| Formula | Space group | Case | Method | Remark | Result |
|---|---|---|---|---|---|
| m-hafnium oxide | - | Ba_Hf-Sn_Hf | HSE06 hybrid DFT | - | metastable transition level above valence band (-2/-3) 5.27 eV; metastable transition level below conduction band (-2/-3) 0.42 eV |
| m-zirconia | - | Sc_Zr-F_i | HSE06 hybrid DFT | Sc_Zr–F_i(0) can rearrange into a lower defect; the host may rearrange around Sc_Zr–F_i(0); Sc_Zr–F_i can rearrange into a lower defect | metastable transition level above valence band (0/-1) 1.49 eV; metastable transition level below conduction band (0/-1) 3.72 eV |
| c-boron nitride | - | S_N-V_N | r2SCAN meta-GGA | S_N–v_N(-2) can rearrange into a lower defect; S_N–v_N(-2) has rearranged away from the named sites; S_N–v_N can rearrange into a lower defect | metastable transition level above valence band (-1/-2) 3.75 eV |
| wurtzite aluminum nitride | P63mc, #186 | Ti_Al-H_i | r2SCAN meta-GGA | - | metastable transition level above valence band (+2/+1) 2.30 eV; metastable transition level above valence band (+1/0) 1.04 eV |